DFT results

| formula | space group | theory | remark | result |
|---|---|---|---|---|
| FeCo4Pt6Rh | Pmm2 | HSEsol | another spin order may be lower | total magnetic moment 15.05 μB/formula unit |
| Sr₂Mn₂SiGe | Pmm2 | GGA-PBE | another spin order may be lower | net magnetic moment 7.40 μB/formula unit |
| Mg8Se2S5Cl2 | Immm | r²SCAN+rVV10 | - | net magnetic moment 0.00 μB/formula unit |
| Sr2CuGaO3S | P4/nmm | r²SCAN | - | total magnetization per formula unit 0.00 Bohr magnetons |
| Mn₅Ge | Cmmm | r²SCAN | the magnetic order is undecided | net magnetic moment 2.40 μB/formula unit |
| TlCu₃O₂ | P3̄m1 | r²SCAN+rVV10 | - | net moment 0.00 μB/formula unit |
| Fe3CoAl4 | P4/mmm | GGA-PBEsol | the magnetic order is undecided | total spin moment 1.87 μB/formula unit |
| RbCo₂O₃ | R3̄m | PBE+U | another spin order may be lower | net magnetic moment 2.00 μB per formula unit |
| TlIn₂I₃ | Cmcm | r²SCAN+rVV10 | - | total magnetization 0.00 μB per formula unit |
| Co₄Pd₃Mn₂ | C2/m | r²SCAN | another spin order may be lower | magnetic moment per formula unit 15.88 μB |
| AgIn₂AsS₂ | I4̄m2 | r²SCAN | - | total magnetization 0.00 μB per formula unit |
| α-MgCl₂ | - | r²SCAN | - | total magnetization 0.00 μB per formula unit |
| Sn3As4 | P-43m | r²SCAN+rVV10 | - | magnetic moment 0.00 μB per formula unit |
| LaLuSe₂S | P2₁/m | r²SCAN | - | magnetic moment 0.00 μB per formula unit |
| Co₅Al₇ | Amm2 | HISS | doubtful: the run may have ended in a false, metastable or unconverged electronic or spin state; another spin order may be lower | total spin moment 6.11 μB per formula unit |
| CaCu₂S₂ | P3̄m1 | HSE | - | net magnetic moment 0.00 μB/formula unit |